DFT results

1. Ge4Se5Sn [I4/mmm, No. 139]: DFT-PBE cell volume V 478.9 Å³, number of formula units Z 2
2. Sr3AsCl3 [Pm-3m]: DFT-r2SCAN cell volume V (7 atoms) 225.8 Å³
3. B2 CoAl [Pm-3m]: DFT-PBE volume of the unit cell (2 atoms) 23.18 Å³, volume per atom 11.59 Å³
4. Hf2Ni2Au [P4/mbm]: DFT-PBEsol volume of the conventional unit cell (Z = 2) 155.8 Å³
5. FrSe3YZn [Cmcm, No. 63]: r2SCAN+rVV10 unit cell volume (Z = 4) 728.6 Å³
6. H2Na7O12P3 [Pc, No. 7]: DFT-r2SCAN unit cell volume 614.4 Å³, number of formula units Z 2, volume per atom 12.80 Å³
7. ordered CdS0.5Se0.5 [P3m1, No. 156]: PET-MAD-S 1.6 (machine-learned potential) unit-cell volume 216.3 Å³, number of atoms in the cell 8, volume per atom 27.03 Å³
8. B4Ni7Pt [Cmm2, No. 35]: DFT-PBEsol unit cell volume (24 atoms) 215.5 Å³, volume per atom 8.980 Å³
9. Co2Ni5PdPt [Cm, No. 8]: SevenNet-0 (machine-learned potential) unit cell volume (18 atoms) 215.0 Å³, volume per atom 11.95 Å³
10. ThPuS4 [P4/mmm]: DFT-r2SCAN unit cell volume (6 atoms) 143.0 Å³, volume per atom 23.83 Å³
11. PbSn8 [I4/mmm, No. 139]: DFT-PBEsol unit-cell volume (Z = 2) 484.7 Å³
12. BaP2RhRu [I-4m2, No. 119]: DFT-r2SCAN volume of the conventional unit cell (Z = 2) 199.4 Å³, volume per atom 19.94 Å³
13. FePTe [P2_1/c, No. 14]: MACE-MPA-0 (machine-learned potential) unit cell volume (Z = 4) 193.6 Å³
14. NiOZr3 [Cmcm, No. 63]: DFT-r2SCAN unit cell volume 320.8 Å³, number of formula units Z 4
15. GeNi3Te2 [P6_3/mmc, No. 194]: DFT-PBEsol cell volume (Z = 2) 212.4 Å³
16. AuInSnTe4 [I-4]: DFT-HSE06 cell volume 482.2 Å³, number of formula units Z 2
17. LaMg2NbO6 [C2/m, No. 12]: AM05 volume of the unit cell (20 atoms) 271.6 Å³, volume per atom 13.58 Å³
18. Ta2Nb2CN [Pm]: DFT-PBEsol unit-cell volume 81.07 Å³, number of formula units Z 1, volume per atom 13.51 Å³
19. Y4Hf3ZrBi4 [C2/m]: DFT-PBEsol cell volume V (24 atoms) 609.1 Å³, volume per atom 25.38 Å³
20. Mo4N3 [P63/mmc]: DFT-r2SCAN unit cell volume (14 atoms) 152.3 Å³
21. AgCuN2S2Th2 [P-4m2, No. 115]: DFT-HSE06 volume of the unit cell 143.0 Å³, number of atoms in the cell 8
22. CuInTe2 [I-42d]: DFT-r2SCAN volume of the conventional unit cell (Z = 4) 485.1 Å³, volume per atom 30.32 Å³
23. Hf2NbSn [P4/mmm]: SCAN+rVV10 unit cell volume (Z = 1) 80.49 Å³, volume per atom 20.12 Å³
24. InTe [R3m, No. 160]: PBE+D3(BJ) unit cell volume (hexagonal axes, Z = 6) 423.1 Å³, volume per atom 35.26 Å³
25. O3PbTe [P4_1, No. 76]: DFT-r2SCAN cell volume (Z = 4) 345.0 Å³
26. NbO6SnSrTi [F-43m, No. 216]: DFT-PBE cell volume V (40 atoms) 513.9 Å³
27. ordered Si0.5Ge0.5 [P-6m2, No. 187]: GFN1-xTB (tight binding) unit cell volume 92.72 Å³, number of atoms in the cell 4
28. O4SiSr2 [P2_1/m, No. 11]: AM05 conventional cell volume 207.1 Å³, number of formula units Z 2
29. Sr5Ti4CrO15 [Cmmm]: PBE+U cell volume 608.5 Å³, number of formula units Z 2, volume per atom 12.17 Å³
30. Ga2Gd3 [P4/mbm, No. 127]: DFT-r2SCAN volume of the unit cell 260.4 Å³, number of formula units Z 2, volume per atom 26.04 Å³
31. S3SeTaW [P3m1, No. 156]: r2SCAN+D3(BJ) cell volume 116.0 Å³, number of formula units Z 1, volume per atom 19.33 Å³
32. Li2ZnSiO4 [Pc]: r2SCAN+rVV10 cell volume (Z = 2) 161.0 Å³